Crystal & Space group & Method & Result \\
\hline
BaMg$_6$Al$_2$ & P4/mmm & revTPSS & volume of the unit cell 224.1 Å³; number of atoms in the cell 9 \\
TiNbRu$_2$ & P4/mmm & PET-OMat-S (machine-learned potential) & volume of the unit cell 61.26 Å³; number of atoms in the cell 4 \\
K$_4$Be$_4$AsP$_3$ & Imm2 & hybrid DFT (HSE06) & volume of the unit cell (24 atoms) 509.7 Å³ \\
GeAsSe & Pnna & r2SCAN+D3(BJ) & volume of the unit cell (Z = 8) 613.1 Å³ \\
smithsonite (zinc(II) carbonate) & - & MACE-MPA-0 (a learned potential that was trained on PBE), at its own relaxed structure and not DFT's & volume of the unit cell (hexagonal axes, Z = 6) 296.1 Å³; volume per atom 9.870 Å³ \\
Sc$_4$As$_3$S & Cmmm & DFT (LDA) & volume of the unit cell 298.5 Å³; number of atoms in the cell 16 \\
NbSTe & P3m1 & DFT (LDA) & volume of the unit cell (Z = 2) 132.5 Å³ \\
YZn$_2$Sn$_2$ & P4/nmm & DFT (r2SCAN) & volume of the unit cell (10 atoms) 225.7 Å³ \\